r2SCAN meta-GGA predicts that Er4VHO3(C2O4)2(HPO3)3·8H2O in P1 (remark: 4f moments left out) has a total magnetic moment of 0.00 μB/formula unit. r2SCAN meta-GGA predicts that ScZr<sub>3</sub>Ru<sub>4</sub> in R-3m, No. 166 has a net magnetic moment per formula unit of 0.00 μB. DFT-LDA predicts that MnNiAl2 in P4/mmm has a total spin moment per formula unit of 2.05 μB. r2SCAN meta-GGA predicts that TaBi<sub>7</sub>H<sub>2</sub> in P-3, No. 147 has a net magnetic moment of 0.00 μB/formula unit. r2SCAN+rVV10 gives Hf<sub>4</sub>PdC<sub>3</sub> in P6<sub>3</sub>/mmc, No. 194 a magnetic moment of 0.00 μB/formula unit. DFT-LDA gives trigonal Bi2 Ce1 Li3 in P-3m1 (remark: other calculations of this phase find no net moment) a magnetic moment of 0.96 μB/formula unit. r2SCAN meta-GGA gives Yb<sub>4</sub>Zr<sub>3</sub>O<sub>12</sub> in P1, No. 1 a net magnetic moment per formula unit of 0.00 μB. r2SCAN+SOC gives Fe<sub>6</sub>O in P-31m, No. 162 (remark: another spin order may be lower) a net magnetic moment of 17.40 μB/formula unit. optB88-vdW gives FeTa<sub>2</sub>TeS<sub>5</sub> in Cm, No. 8 (remark: another spin order may be lower) a magnetic moment of 2.09 μB per formula unit. r2SCAN+rVV10 predicts that Mg<sub>3</sub>BiAs<sub>2</sub>P in Pnma, No. 62 has a total magnetic moment per formula unit of 0.00 μB. r2SCAN+rVV10 predicts that LiPbCl3 in Ia-3 has a magnetic moment of 0.00 μB per formula unit. MS2 gives Cr<sub>2</sub>N in P-31m, No. 162 (remark: in its own antiferromagnetic order) a total magnetic moment of 0.00 μB per formula unit. r2SCAN meta-GGA gives RbBr<sub>2</sub>F in P4/mmm, No. 123 a total magnetic moment of 0.00 μB/formula unit. GGA-PBEsol gives CrPd<sub>5</sub>As in P4/mmm, No. 123 (remark: not the ground state) a net magnetic moment of 3.37 μB/formula unit. DFT-LDA gives CsMnCl3 in Pm-3m a magnetic moment of 0.00 μB/formula unit. BEEF-vdW gives MnPtP in P4/nmm, No. 129 (remark: another spin order may be lower) a magnetic moment per formula unit of 2.10 μB. r2SCAN meta-GGA gives SrTm2O4 in Cmcm (remark: 4f moments left out) a net magnetic moment of 0.00 μB per formula unit. r2SCAN meta-GGA predicts that Sr<sub>3</sub>PtC<sub>2</sub> in R3m, No. 160 has a total spin moment per formula unit of 0.00 μB. GGA-PBEsol gives NiAg in Pm-3m, No. 221 a total magnetic moment per formula unit of 0.18 μB. r2SCAN meta-GGA gives Nb3CrGa2C2 in P3m1 a magnetic moment of 2.28 μB per formula unit. r2SCAN meta-GGA predicts that LuMgPb in I4/mmm, No. 139 has a magnetic moment per formula unit of 0.00 μB. r2SCAN meta-GGA gives Ba<sub>2</sub>FeIrO<sub>6</sub> in R-3m, No. 166 a magnetic moment of 5.0 μB/formula unit. WC predicts that MnSe in P6<sub>3</sub>/mmc, No. 194 (remark: not the ground state) has a magnetic moment of 3.83 μB per formula unit. DFT-LDA predicts that MgCuO2 in P-6m2 (remark: doubtful) has a total magnetic moment of 0.47 μB/formula unit.